Calculated properties

## CaS₇Y₄ in Cm, monoclinic, calculated at 300 K
r2SCAN results
frequency at which the normalised accumulated lattice thermal conductivity for 100 nm crystallites reaches 50%: 83 cm⁻¹
frequency at which the normalised accumulated lattice thermal conductivity for 100 nm crystallites reaches 90%: 201 cm⁻¹

## Ag₂₅Bi₃O₁₈ in P3̄, trigonal, point defect N_O, Wyckoff position 6g (0.08, 0.17, 0.7), in equilibrium with the host's decomposition products
r²SCAN with HSE06 band edges results
formation energy E_f of the defect with charge +1 for a Fermi level at the top of the valence band: 3.16 eV
formation energy E_f of the defect with charge -1 for a Fermi level at the top of the valence band: 4.97 eV